rev-vdW-DF2 run on BaCaIrAgN [Imma] (remark: doubtful: it includes the strain energy of another functional's geometry) finished: energy of mixing ΔE_mix (reference states: Ba2IrAgN and Ca2IrAgN, both in space group P4/mmm) = 61.14 meV per atom